Simulation summary

* (11-20) Bi2Na3K3 surface in P3m1, 14.1 Å thick layer: HSE06 hybrid DFT mean nearest-neighbor separation 3.341 angstrom, film thickness (nucleus to nucleus) 14.61 angstrom, minimum interatomic distance 3.076 angstrom
* (001) alpha-VSr2O4 surface in I4/mmm, 18.9 Å thick layer: r2SCAN meta-GGA mean nearest-neighbor separation 2.110 angstrom, film thickness (nucleus to nucleus) 16.67 angstrom, minimum interatomic distance 1.901 angstrom
* GaAl2P2Sb in I-4m2, (100) surface, 10.0 Å film: r2SCAN meta-GGA mean nearest-neighbor separation 2.403 angstrom, film thickness (nucleus to nucleus) 8.967 angstrom, minimum interatomic distance 2.327 angstrom
* (11-20) wurtzite MnTe surface, 4.4 Å thick layer: DFT (PBEsol) (remark: not the ground state) mean nearest-neighbor separation 2.663 angstrom, film thickness (nucleus to nucleus) 2.685 angstrom, minimum interatomic distance 2.663 angstrom
* Ga3AlTe3Se in Cm, +1% biaxial strain in (001), no Poisson relaxation: HSE06+D3 mean nearest-neighbor separation 2.546 angstrom, minimum first-shell coordination distance d_min of Ga 2.446 angstrom, d_max from Ga to its first coordination shell 2.658 angstrom
* Cr2Rh3 in I4/mmm, +6.75% shear strain between [110] and [001]: r2SCAN meta-GGA mean nearest-neighbor separation 2.488 angstrom, minimum first-shell coordination distance d_min of Rh 2.478 angstrom, d_max from Rh to its first coordination shell 3.000 angstrom
* 2H-CuYO2 in P6_3/mmc, uniaxial [0001] strain of +1.6%, laterally clamped: r2SCAN meta-GGA mean nearest-neighbor separation 1.944 angstrom, minimum first-shell coordination distance d_min of Cu 1.827 angstrom, d_max from Cu to its first coordination shell 1.827 angstrom
* NiCuHf in I4mm, with the lattice vectors of HfPdNi: r2SCAN meta-GGA mean nearest-neighbor separation 2.695 angstrom, average of the 10 shortest interatomic distances from the Cu site 2.758 angstrom
* (001) MnSi2 surface in I4/mmm, 11.0 Å thick layer: DFT (PBEsol) mean nearest-neighbor separation 2.432 angstrom, film thickness (nucleus to nucleus) 9.927 angstrom, minimum interatomic distance 2.395 angstrom
* Be2SnGeP4 in I-4, (100) surface, 10.5 Å film: r2SCAN meta-GGA mean nearest-neighbor separation 2.217 angstrom, film thickness (nucleus to nucleus) 10.54 angstrom, minimum interatomic distance 2.092 angstrom
* TiMg6O8 in Fm-3m, uniaxial [001] strain of +1.5%, laterally clamped: HSE06 hybrid DFT mean nearest-neighbor separation 2.033 angstrom, minimum first-shell coordination distance d_min of O 1.945 angstrom, d_max from O to its first coordination shell 2.143 angstrom
* Mg5S4Te in I-4m2, +2% biaxial strain in (001), no Poisson relaxation: r2SCAN meta-GGA mean nearest-neighbor separation 2.531 angstrom, minimum first-shell coordination distance d_min of S 2.500 angstrom, d_max from S to its first coordination shell 2.516 angstrom
* (001) SnIn2 surface in C2/m, 13.0 Å thick layer: DFT (PBEsol) mean nearest-neighbor separation 3.127 angstrom, film thickness (nucleus to nucleus) 11.11 angstrom, minimum interatomic distance 3.032 angstrom
* CaGa2Sb in P4/mmm: r2SCAN meta-GGA (remark: doubtful: the k-mesh, or the interpolation on it, may be too coarse) mean nearest-neighbor separation 3.175 angstrom, a-axis lattice constant 4.491 angstrom, cell length c 4.553 angstrom
* Au3Li2CsBr6 in C2/m: r2SCAN meta-GGA (remark: doubtful: two programs disagree under PBEsol) mean nearest-neighbor separation 2.552 angstrom, cell length c 8.115 angstrom
* Ga2AlP2Sb in Cm, +2% biaxial strain in (100), no Poisson relaxation: r2SCAN meta-GGA mean nearest-neighbor separation 2.434 angstrom, minimum first-shell coordination distance d_min of Sb 2.626 angstrom, d_max from Sb to its first coordination shell 2.678 angstrom
* TaNiGa in P-62m, +2% biaxial strain in the (0001) plane, other dimensions held: r2SCAN meta-GGA mean nearest-neighbor separation 2.503 angstrom, minimum first-shell coordination distance d_min of Ga 2.427 angstrom, d_max from Ga to its first coordination shell 2.470 angstrom
* HgNaRbF6 in P312, with the lattice vectors of CsNaHgF6: r2SCAN meta-GGA mean nearest-neighbor separation 2.208 angstrom, average of the 6 shortest interatomic distances from the Rb site 2.944 angstrom
* zinc-blende BP in F-43m, sheared by +1.5% between the [001] and [110] axes: r2SCAN meta-GGA mean nearest-neighbor separation 1.953 angstrom, minimum first-shell coordination distance d_min of P 1.953 angstrom, d_max from P to its first coordination shell 1.972 angstrom
* (001) TiZrO4 surface in P2_1, 10.2 Å thick layer: r2SCAN meta-GGA mean nearest-neighbor separation 1.937 angstrom, film thickness (nucleus to nucleus) 9.828 angstrom, minimum interatomic distance 1.814 angstrom
* InAl2P3 in Immm, on the lattice of GaAl2P3: r2SCAN meta-GGA mean nearest-neighbor separation 2.476 angstrom, average of the 6 shortest interatomic distances from the In site 2.616 angstrom
* Fe2CoNi5 in Pmmm, +2.4% uniaxial strain along [001], other dimensions held: DFT (PBEsol) mean nearest-neighbor separation 2.470 angstrom, minimum first-shell coordination distance d_min of Co 2.467 angstrom, d_max from Co to its first coordination shell 2.497 angstrom
* LiNaRb4B2P4 in Cm, with the lattice vectors of K4NaLiB2P4: r2SCAN meta-GGA mean nearest-neighbor separation 2.385 angstrom, mean first-shell distance ⟨R⟩ for the Rb site 3.479 angstrom
* TaSiTe in P4/nmm, isolated sheet, thickness 1 layer: r2SCAN+D3(BJ) mean nearest-neighbor separation 2.663 angstrom, height difference Δz between the highest and lowest atoms 6.811 angstrom, a-axis lattice constant 3.514 angstrom